DFT results

| Formula | Symmetry | Method | Result |
|---|---|---|---|
| In5GaS8 | I-4 | DFT (r2SCAN) | volume of the unit cell (28 atoms) 654.8 Å³ |
| tetragonal WO3 | P4/nmm | DFT (PBEsol) | volume of the unit cell 111.8 Å³; number of formula units Z 2 |